First-principles data

We ran r2SCAN on Cr8MoV2 (C2/m, no. 12) and found that its ρ × λ (worst axis) is 28.2 ×10⁻¹⁶ Ω m².
We ran r2SCAN+rVV10 on V2PdS6 (C2/m, no. 12) and found that its elastic constant C44 is 26.8 GPa, its elastic constant C55 is 18.7 GPa, its elastic constant C66 is 12.7 GPa, its elastic constant C15 is 3.4 GPa, its elastic constant C25 is 3.5 GPa and its elastic constant C35 is 22.2 GPa.
We ran r2SCAN+U on CaAgMnCl6 (P-31c) and found that its Mn-site Vzz is -0.32 ×10²¹ V/m², its η of the EFG at Mn is 0.00, its absolute value of eQV_zz/h at the manganese nucleus is 2.57 MHz, its highest Mn NQR frequency is 0.772 MHz, its Cl-site Vzz is 13.4 ×10²¹ V/m² and its η of the EFG at Cl is 0.61.
When MgInVS4 (Imma) is calculated with r2SCAN, the occupied S 3p band center relative to the valence band maximum is -2.68 eV.
When α-MnO2H is calculated with r2SCAN+U shifted to the HSE06 gap, the static refractive index n(0) is 2.05, the high-frequency dielectric constant is 4.20, the optical constant n at 589 nm is 2.13, the birefringence in the long-wavelength limit is 0.315, the birefringence at 589 nm is 0.358 and the Abbe number is 16. Experimentally, MnO2H (manganite, P21/c) has a refractive index of 2.25 (at 589 nm) and a size of the birefringence of 0.28 (at 589 nm).
When double perovskite Ba2NaIO6 is calculated with r2SCAN, the elastic constant C11 is 159 GPa, the elastic constant C12 is 51.9 GPa and the elastic constant C44 is 53.8 GPa.
We ran r2SCAN shifted to the HSE06 gap on Sr3CoC3N3 (P63/m, no. 176) and found that its calculated energy difference ΔE (absorption onset minus band gap) is 0.60 eV, its photon energy hν at the 10 per micron onset of direct absorption is 2.38 eV, its absorption coefficient at 589 nm from direct transitions is 0.023 per μm and its ideal solar cell efficiency for a 0.5 μm thick absorber with direct absorption only is 11.8 %.
When Pd5Si (C2/m, no. 12) is calculated with r2SCAN (remark: −1.67 eV and −1.91 eV on other faces), the r2SCAN-calculated adsorption energy E_ads for CO is -1.92 eV.